Simulation summary

According to r²SCAN+U+rVV10, RbVBrCl4 (space group C2/m, no. 12) has an E_above_hull of 108 meV/atom and a crystal density of 2.56 g cm⁻³.

According to r²SCAN, RbSb(CO3)2 (space group C2/c, no. 15) has an E_above_hull of 18 meV/atom, a cohesive energy E_c of 5.09 eV per atom, a crystal density of 3.44 g cm⁻³ and a ΔH_f (incl. SOC) of -1.528 eV per atom.

At the r²SCAN+rVV10 level, KNp2Br6 (space group C2/m) shows an E_above_hull of 102 meV/atom, a cohesive energy E_c of 3.98 eV per atom and a crystal density of 4.94 g cm⁻³.

At the r²SCAN level, spinel CdIn2O4 (space group Fd-3m, no. 227) shows an E_above_hull of 0.0 meV/atom, a cohesive energy E_c of 4.16 eV per atom and a crystal density of 6.93 g cm⁻³. In experiments on it, the density is 6.92 g/cm³ (spinel, powder).